Computed values

DFT-PBEsol gives MgCd2Se3 (Cmc21) a unit-cell volume (Z = 4) of 658.9 Å³.